crystal; symmetry; theory; result
zinc-blende beryllium oxide; -; AM05; "unit cell volume (Z = 4) 55.22 Å³; volume per atom 6.903 Å³"
barium zirconium niobium oxide (BaZrNb2O8); P-3m1; DFT-HSE06; "unit cell volume (Z = 1) 218.7 Å³; volume per atom 18.22 Å³"
indium vanadium telluride (InVTe3); Pnma; r2SCAN+rVV10; "volume of the conventional unit cell 590.2 Å³; number of atoms in the cell 20"
yttrium hafnium nitride (Y6Hf5N9); R-3m; DFT-r2SCAN; volume of the unit cell (hexagonal axes, Z = 3) 870.0 Å³
Cs2Pd(NO2)2Cl2; P-1; DFT-r2SCAN; "volume of the conventional unit cell 268.6 Å³; number of atoms in the cell 11; volume per atom 24.42 Å³"
TiCo5S6; P-31m; DFT-HSE06; "conventional cell volume 153.0 Å³; number of atoms in the cell 12"
calcium indium iodide (CaInI3); Cmcm; rVV10; "cell volume V (20 atoms) 788.4 Å³; volume per atom 39.42 Å³"
Ag2Zn2Fe(PO4)3; Cc; DFT-PBEsol; "unit cell volume 880.8 Å³; number of atoms in the cell 80"
Ba-In-Al-Sn compound Ba10InAl10Sn; Pmm2; MACE-MPA-0 (machine-learned potential); "unit-cell volume 719.1 Å³; number of formula units Z 1"
Fe-Co-Al compound Fe2CoAl4; I4/mmm; DFT-r2SCAN; "conventional cell volume 179.0 Å³; number of formula units Z 2"
SnHfSi2O8; Pmmm; SevenNet-0 (machine-learned potential); "cell volume 125.8 Å³; number of formula units Z 1"
ruthenium manganese cobalt silicide (RuMnCoSi); F-43m; MACE-MPA-0 (machine-learned potential); "unit cell volume 195.2 Å³; number of atoms in the cell 16"
sodium thallium manganese fluoride (Na2Tl3MnF9); Pmc2_1; PBE+U; "cell volume V (Z = 2) 521.4 Å³; volume per atom 17.38 Å³"
calcium yttrium fluoride (CaY2F8); C2/m; DFT-r2SCAN; "cell volume 341.1 Å³; number of atoms in the cell 22; volume per atom 15.51 Å³"
Ra7CaMn4Fe4O24; R3m; DFT-r2SCAN; "volume of the unit cell (hexagonal axes) 1571 Å³; number of formula units Z 3; volume per atom 13.09 Å³"
hafnium niobium carbide (HfNb3C4); Cmmm; PET-OMat-S (machine-learned potential); conventional cell volume (16 atoms) 186.8 Å³
niobium germanide (Nb5Ge); Cmmm; DFT-r2SCAN; "unit cell volume 209.5 Å³; number of formula units Z 2"
calcium barium selenide (CaBaSe2); R-3m; DFT-r2SCAN; "unit-cell volume (hexagonal axes) 374.5 Å³; number of atoms in the cell 12"
hcp tantalum; -; PET-OMat-S (machine-learned potential); "volume of the conventional unit cell 37.53 Å³; number of atoms in the cell 2"
double perovskite BaNdCo2O6; -; DFT-PBE; "unit-cell volume 115.4 Å³; number of formula units Z 1; volume per atom 11.54 Å³"
lead beryllium sulfide (PbBeS2); I4/mcm; PET-OMat-S (machine-learned potential); volume of the unit cell (Z = 4) 313.1 Å³
indium bismuth selenide (In2Bi2Se5); P-3m1; r2SCAN+D4; "volume of the conventional unit cell (Z = 1) 245.8 Å³; volume per atom 27.31 Å³"
ScTi2Al5; I4/mmm; revTPSS; conventional cell volume (16 atoms) 264.2 Å³
magnesium cadmium telluride (Mg3CdTe4); P-43m; DFT-PBEsol; "volume of the unit cell 267.5 Å³; number of formula units Z 1"
Ta4Fe5Ge; P4/mmm; DFT-PBEsol; conventional cell volume (Z = 1) 134.4 Å³
strontium niobium oxide (Sr4Nb2O9); P-3m1; DFT-r2SCAN; "volume of the conventional unit cell 230.6 Å³; number of atoms in the cell 15; volume per atom 15.37 Å³"
niobium tungsten selenide (NbWSe4); C2/m; PBE+D3(BJ); "cell volume 488.6 Å³; number of atoms in the cell 24; volume per atom 20.36 Å³"
BeSnSb2; I-42d; vdW-DF3-opt1; "unit-cell volume 440.0 Å³; number of formula units Z 4"
tellurium-I; -; SevenNet-l3i5 (machine-learned potential); "cell volume 106.2 Å³; number of atoms in the cell 3; volume per atom 35.42 Å³"
zinc sulfide; P6_3/mmc; DFT-r2SCAN; "volume of the conventional unit cell 282.0 Å³; number of atoms in the cell 12"
LiTa2O5; Cmcm; DFT (LDA); "volume of the unit cell 428.4 Å³; number of atoms in the cell 32"
Ta-Ir compound Ta3Ir; Pm-3n; MACE-MPA-0 (machine-learned potential); "volume of the unit cell (Z = 2) 135.9 Å³; volume per atom 16.99 Å³"